Within r2SCAN, PrCuS₂ (space group #14) is found to have a bulk-to-shear modulus ratio of 1.91, a longitudinal speed of sound of 4.92 km s⁻¹, a transverse speed of sound of 2.73 km s⁻¹, an average elastic wave velocity vm of 3.04 km s⁻¹, a Debye temperature of 332 K and a κ_min of 0.78 W m⁻¹ K⁻¹.
Ca2Ni7P4 (space group Pmn21) was studied in r2SCAN, where its bulk modulus K equals 140 GPa.
Within r2SCAN, Mn₄NiPt₅ (space group #47) is found to have a ρλ product along the least favorable axis of 32.8 ×10⁻¹⁶ Ω m².
Within HSE06, a silicon vacancy defect in CaSiO₃-walstromite (site 2i at 0.27 0.77 0.98) (remark: further charges may be stable) is found to have a full width at half maximum of the emission band at room temperature for hole capture at charge -2 of 0.97 eV.